Task: estimate the r2SCAN result for the (111) facet of Ga₃Ni₄Y₂ in No. 64 (no spin).
Answer: surface formation energy 1.45 J m⁻²

Q: What does r2SCAN+D3(BJ) give for the (110) facet of Pd₃Sc₂Y in No. 123 (4.7 Å film)?
A: The surface formation energy is 1.42 J m⁻².

Q: What does r2SCAN+rVV10 give for C₁₄H₁₄N₄S₄ in No. 15?
A: The ⟨q_Bader⟩(C) is 0.08 e, the ⟨q_Bader⟩(H) is 0.07 e, the ⟨q_Bader⟩(N) is -0.76 e and the ⟨q_Bader⟩(S) is 0.23 e.

Q: What does r2SCAN give for Al₄Ga₂O₁₀ in No. 58?
A: The 2p orbital population per O atom (occupied states) is 5.0 and the mean energy of the filled oxygen 2p states measured from the valence band edge is -2.65 eV.

Task: estimate the SevenNet-0 (machine-learned potential) result for Pd₈Sn₃ in No. 12 (remark: doubtful: it relaxed to a cell whose proportions differ from the given one's by over 8%).
Answer: heat of formation -0.51 eV atom⁻¹

Q: What does r2SCAN give for Cu₂FePt₅ in No. 139?
A: The worst-axis ρ_0λ is 17.6 ×10⁻¹⁶ Ω m² and the current spin polarization is 40 %.

Task: estimate the WC result for polydymite (Ni₃S₄) (at 12 GPa).
Answer: electronic density of states near the Fermi level (within about 0.4 eV) 0.585 states/eV per atom

Task: estimate the r2SCAN result for B₃MoV in No. 63.
Answer: DOS at E_F 0.34 per eV per atom

Q: What does r2SCAN give for Sr6YAl(BO3)6 in R-3?
A: The Sr-site V_zz is -6.08 ×10²¹ V/m², the EFG asymmetry parameter η at the Sr site is 0.49, the magnitude of the Sr quadrupole coupling constant is 44.8 MHz, the Sr NQR frequency ν_NQR (highest line) is 7.32 MHz, the Y-site V_zz is -3.83 ×10²¹ V/m² and the EFG asymmetry parameter η at the Y site is 0.00.

Task: estimate the r2SCAN+rVV10 result for orthorhombic Bi₂SiO₅(100) deposited on tetragonal Ba₂TiSi₂O₈(100).
Answer: work of separation per unit area 0.931 J m⁻², shortest film–substrate distance 1.68 angstrom and interface dipole potential 0.130 eV

Q: What does r2SCAN give for the (211) facet of Er₂MgSi₂ in No. 127?
A: The surface formation energy is 1.42 J m⁻².

Q: What does r2SCAN give for Hf₂Pt₂Y in No. 139?
A: The L* value is 73, the redness (a*) is -2, the b* is 9 and the chroma (C*_ab) is 9.

Task: estimate the PBEsol result for Ba3Mg2Cu2As4 in P-3m1 (on the lattice of Ba3Mg2Cu2Sb4).
Answer: G_Hill 17.54 GPa, VRH Young's modulus 42.26 GPa, elastic modulus C11 45.27 GPa, elastic modulus C12 20.93 GPa, elastic modulus C13 6.48 GPa and elastic modulus C33 56.22 GPa

Q: What does r2SCAN give for B₄MoOs in No. 51?
A: The bulk modulus B_0 is 327 GPa.

Task: estimate the HSE06 result for As in place of Si at the interface of TiN(001) on Si(001) (1.35×10¹⁴ per cm²) (remark: an idealized interface; the same calculation in r2SCAN failed its lab check).
Answer: relative energy when substituting for Si in the bulk-like region of Si (main interface site = 0) 1.50 eV, energy for Si-site substitution in the third atomic layer of Si with respect to the main interfacial site 0.85 eV and relative energy E_rel on a lattice site in the 1st atomic plane of Si (main interface site taken as zero) 0.00 eV

Task: estimate the HSE06 result for NaLi2Nb3O6 in Cm (remark: doubtful: it includes the strain energy of another functional's geometry).
Answer: formation energy referenced to the R3m phases of LiNbO₂ and NaNbO₂ 23.47 meV per atom